DFT results

1. ZnCd3Se4 in P-43m, Zn 2p3/2 core level: HSE06 core-level binding energy referenced to the VBM 1018.16 eV
2. TiCr2O5 in C2/c: r2SCAN+U TN 63 K, T_ord (mean field) 175 K, paramagnetic Curie temperature θp -59 K, spin-wave bandwidth 31 meV, maximum magnon velocity 6.9 km s⁻¹, magnon velocity (minimum) 4.0 km s⁻¹
3. WFeSr3O7 in I4mm: r2SCAN+U highest magnetic moment on any atom 3.86 μ_B, μ0M 0.00 T, FM stabilisation energy against the most favourable competing order -395 meV per magnetic atom
4. VSr2N3 in C2/c, at 600 K: r2SCAN heat-carrier mean free path (median) 1.1 nm, median group velocity of heat-carrying phonons 2.5 km s⁻¹, median lifetime of heat-carrying phonons 0.72 ps